First-principles data

ScZrRuFe (space group F-43m), -2.25% biaxial strain in the (001) plane, other dimensions held; MN12-L; density of states within about 0.2 eV of the Fermi level 0.396 states/eV per atom; mean Fermi velocity 6.758 10⁵ m/s
hexagonal Cu₂Zn₄AlSi (space group P6̄m2); HSE06; density of states within about 0.2 eV of the Fermi level 0.248 states/eV per atom